Simulation summary

At the r²SCAN level, trigonal TiV$_2$SiC$_4$ (P3m1) (+0.75% uniaxial strain along [0001]) shows a density of states within about 0.2 eV of the Fermi level of 0.475 states/eV per atom, an energy relative to the unstrained cell of 0.569 meV/atom and a uniaxial stress, positive in tension of 1.956 GPa.